{"formula": "TaW6Ru", "sg": "P4/mmm", "xc": "SevenNet-0 (machine-learned potential)", "conventional cell volume (Z = 1) [Å³]": 129.1}
{"formula": "SnBaRb2I6", "sg": "R3, No. 146", "xc": "r²SCAN", "cell volume (hexagonal axes, 30 atoms) [Å³]": 1539}
{"formula": "C4H12Sn", "sg": "Pnma, No. 62", "xc": "r2SCAN+D3(BJ)", "volume of the conventional unit cell [Å³]": 669.5, "number of formula units Z": 4}
{"formula": "Al7La6", "sg": "R-3m, No. 166", "xc": "PET-OMAD-S (machine-learned potential)", "unit cell volume (hexagonal axes, Z = 3) [Å³]": 945.6}